DFT results

ScMgAu2Zn2 [P-3m1] was studied in DFT (r2SCAN), where its lightness in the CIE L*a*b* color space equals 77, its a* (CIELAB colour) equals 6, its CIE b* equals 3 and its C*ab equals 6.
La3Zn3Si2 [Cmcm] was studied in DFT (r2SCAN), where its lightness in the CIE L*a*b* color space equals 75, its a* (CIELAB colour) equals 1, its CIE b* equals 2 and its C*ab equals 2.
Sc2SbSe [Pmmn] was studied in DFT (r2SCAN), where its lightness in the CIE L*a*b* color space equals 67, its a* (CIELAB colour) equals -1, its CIE b* equals -2 and its C*ab equals 2.
CaIrPd [Imma] was studied in DFT (r2SCAN), where its lightness in the CIE L*a*b* color space equals 82, its a* (CIELAB colour) equals 2, its CIE b* equals 2 and its C*ab equals 3.
Within DFT (r2SCAN), Mg12In3Bi [P4/mmm] is found to have a lightness in the CIE L*a*b* color space of 91, an a* (CIELAB colour) of 1, a CIE b* of 0.00 and a C*ab of 1.
Y8SbTe4Se3 [R-3m] was studied in r²SCAN+rVV10, where its lightness in the CIE L*a*b* color space equals 60, its a* (CIELAB colour) equals 9, its CIE b* equals 13 and its C*ab equals 16.
Within DFT (r2SCAN), Sr2Zn3In4Ga [P-4m2] is found to have a lightness in the CIE L*a*b* color space of 81, an a* (CIELAB colour) of 4, a CIE b* of -1 and a C*ab of 4.
IrTe2 [C2/m] was studied in DFT (r2SCAN), where its lightness in the CIE L*a*b* color space equals 75, its a* (CIELAB colour) equals -1, its CIE b* equals -2 and its C*ab equals 3.
SrC [C2/m] was studied in r²SCAN+rVV10, where its lightness in the CIE L*a*b* color space equals 72, its a* (CIELAB colour) equals 3, its CIE b* equals 50 and its C*ab equals 51.
NdCu4Au [F-43m] was studied in DFT (r2SCAN), where its lightness in the CIE L*a*b* color space equals 78, its a* (CIELAB colour) equals -6, its CIE b* equals -1 and its C*ab equals 6.
Within DFT (r2SCAN), Ho3Rh9Sn3Si2 [P-62m] is found to have a lightness in the CIE L*a*b* color space of 78, an a* (CIELAB colour) of -1, a CIE b* of 5 and a C*ab of 6.
ScRhZn11 [C2/m] was studied in DFT (r2SCAN), where its lightness in the CIE L*a*b* color space equals 79, its a* (CIELAB colour) equals 3, its CIE b* equals 1 and its C*ab equals 3.